{"compound": "ZnCoRhNb", "space_group": "I4̄m2", "system": "P = 20 GPa", "method": "HSE06 hybrid DFT", "lowest optical phonon at the zone centre (negative if imaginary) [cm⁻¹]": 192.1}
{"compound": "B₄NP₂As", "space_group": "Cm", "method": "MACE-MPA-0 (machine-learned potential)", "lowest optical phonon at the zone centre (negative if imaginary) [cm⁻¹]": 181.8}
{"compound": "Lu₂SrO₄", "space_group": "Fd3̄m", "method": "DFT (PBEsol)", "lowest optical phonon at the zone centre (negative if imaginary) [cm⁻¹]": 78.20, "mean lattice thermal conductivity at 300 K [W/(m K)]": 11.75, "mean lattice thermal conductivity at 300 K with a single isotope of each element [W/(m K)]": 11.76}
{"compound": "Ru", "system": "-2% [11̄00] uniaxial strain", "method": "r2SCAN meta-GGA", "remark": "doubtful: the k-mesh, or the interpolation on it, may be too coarse", "lowest optical phonon at the zone centre (negative if imaginary) [cm⁻¹]": 193.9}
{"compound": "ZnIr₂Mo", "space_group": "P4/mmm", "method": "r2SCAN meta-GGA", "lowest optical phonon at the zone centre (negative if imaginary) [cm⁻¹]": 107.4}
{"compound": "GaPd₃Mg₂", "space_group": "P3̄m1", "method": "PET-OMat-S (machine-learned potential)", "lowest optical phonon at the zone centre (negative if imaginary) [cm⁻¹]": 91.20}
{"compound": "Au2CuSbS4", "space_group": "I-42m", "method": "HSE06 hybrid DFT", "lowest optical phonon at the zone centre (negative if imaginary) [cm⁻¹]": -42.75}
{"compound": "SrGeNb₂O₈", "space_group": "C2/m", "system": "-2% equibiaxial strain in (001)", "method": "DFT (PBEsol)", "lowest optical phonon at the zone centre (negative if imaginary) [cm⁻¹]": 46.04}